Computed values

[the study of doping limits (r2SCAN+rVV10, against HSE06's band edges)] cubic K2Sn2O3: n-type doping limit below the conduction-band bottom = 0.13 eV, p-type doping limit above the valence-band top = -1.20 eV, lower doping limit = -1.20 eV
[the study of doping limits (r2SCAN+rVV10, against HSE06's band edges)] monoclinic Sr2PH (P2_1/c, #14): n-type doping limit below the conduction-band bottom = -0.11 eV, p-type doping limit above the valence-band top = 0.60 eV, higher doping limit = 0.60 eV
[the study of doping limits (r2SCAN, against HSE06's band edges)] rhombohedral NaInS2 (R-3m, #166): n-type doping limit below the conduction-band bottom = 0.18 eV, p-type doping limit above the valence-band top = 0.55 eV, higher doping limit = 0.55 eV
[the study of doping limits (r2SCAN+rVV10, against HSE06's band edges)] orthorhombic Cd4Te3Se (Pmm2, #25): n-type doping limit below the conduction-band bottom = -0.47 eV, p-type doping limit above the valence-band top = -0.21 eV, lower doping limit = -0.47 eV